We ran r2SCAN+rVV10 on ZnGa₂As₂ in P3, No. 143 and found that its mean atomic volume is 21.1 Å³ per atom.
We ran r2SCANh on CdZn₁₁W₁₂O₄₈ in C2, No. 5 and found that its mean atomic volume is 11.0 Å³ per atom.